[LDA] TaNi3 in P63/mmc: density of states within about 0.2 eV of the Fermi level = 0.508 states/eV per atom
[r2SCAN] PbTcO4 in P21/c: states at the Fermi level per eV per atom of its element (Pb 6s) = 0.009, states at the Fermi level per eV per atom of its element (Pb 6p) = 0.036, states at the Fermi level per eV per atom of its element (Tc 4d) = 0.40, states at the Fermi level per eV per atom of its element (O 2p) = 0.091
[r²SCAN+rVV10] Bi2SeS2 in Pnma: volume = 26 Å³/atom
[r²SCAN+rVV10 with HSE06 band edges] hexagonal MgB2(10-10) on a tetragonal AgInS2(101) substrate (remark: this method failed a lab check: a barrier's change between two metals on one substrate): electron barrier = -0.17 eV, hole barrier = 1.62 eV
[r²SCAN+rVV10] InAlSe3 in P61: bulk over shear modulus = 1.84, longitudinal sound speed = 3.47 km/s, transverse sound speed = 1.95 km/s, mean sound speed = 2.17 km/s, Debye temperature = 217 K, minimum lattice thermal conductivity = 0.46 W/(m K)
[HSE06] KLaZnS3 in Pnma: calculated least direct gap = 3.35 eV, calculated band gap with spin-orbit coupling = 3.35 eV
[HSE06] hexagonal GaN, Sn-vacancy pair (SnGa–VGa) (remark: shallow levels aren't counted): highest stable charge = 1 e, lowest stable charge = -2 e
[PBEsol] RbAmO2F2 in R-3m (remark: doubtful): density of states within about 0.2 eV of the Fermi level = 0.938 states/eV per atom, spin polarisation near the Fermi level = 100 %